Calculated properties

At the PET-OMat-S (machine-learned potential) level, rhombohedral Ag4SrSb2 in R-3m (fixed Ag4SrAs2 cell) shows a lowest optical phonon frequency at Γ (imaginary shown as negative) of 60.52 cm-1.